Calculated properties

## Tl3Mn2PdCl9 [P-3m1]
r²SCAN+U+rVV10 results
cell volume V: 367.2 Å³
number of formula units Z: 1

## Fr2AsBr5 [I4mm]
r²SCAN+rVV10 results
cell volume V (Z = 2): 635.0 Å³

## HfTiCu2Si4 [P4mm]
DFT (PBE) results
cell volume V: 116.4 Å³
number of formula units Z: 1

## Hf2Co [I4/mcm]
DFT (LDA) results
cell volume V: 200.6 Å³
number of atoms in the cell: 12

## PtS2 [R-3m]
HSE06+D3 results
cell volume V (hexagonal axes, 9 atoms): 167.9 Å³

## Rb6ZnAs2Te [R-3m]
r²SCAN+rVV10 results
cell volume V (hexagonal axes, 30 atoms): 1297 Å³

## Bi3Sb2Br2F13 [Cc]
r²SCAN+D4 results
cell volume V (80 atoms): 1318 Å³

## PbCdSn2TeSe3 [C2]
DFT (r2SCAN) results
cell volume V (Z = 4): 900.3 Å³